r2SCAN-L run on ScMo2B6 in P6/mmm finished: unit cell volume (9 atoms) = 81.26 Å³
DFT-PBEsol run on TiB12 in Fm-3m finished: unit-cell volume = 391.5 Å³, number of atoms in the cell = 52
r2SCAN+rVV10 run on La2SbTe in R-3m finished: unit-cell volume (hexagonal axes) = 412.7 Å³, number of atoms in the cell = 12
DFT-PBE run on TiCrSn in Pnma finished: volume of the conventional unit cell = 206.8 Å³, number of formula units Z = 4
DFT-r2SCAN run on Li2SrGeO4 in I-42m finished: cell volume V = 187.5 Å³, number of atoms in the cell = 16
B3LYP run on tolbachite (copper(II) chloride) (remark: it relaxed far from the starting structure) finished: volume of the conventional unit cell = 273.9 Å³, number of formula units Z = 2, volume per atom = 45.65 Å³
DFT-PBEsol run on LuNbAl4 in F-43m finished: unit cell volume = 409.4 Å³, number of formula units Z = 4, volume per atom = 17.06 Å³
DFT-PBEsol run on GeSi5 in I-4m2 finished: cell volume = 245.4 Å³, number of formula units Z = 2
DFT-PBEsol run on cadmium diarsenide in I4122 finished: cell volume V = 295.9 Å³, number of atoms in the cell = 12
PET-OMat-S (machine-learned potential) run on WV3Si3Ge in Pm finished: unit cell volume (Z = 1) = 111.6 Å³
r2SCAN+U run on monoclinic vanadium sesquioxide finished: volume of the conventional unit cell = 202.8 Å³, number of atoms in the cell = 20
PET-OMat-S (machine-learned potential) run on Ba4Sr2Ca3 in C2/m finished: unit-cell volume = 977.0 Å³, number of formula units Z = 2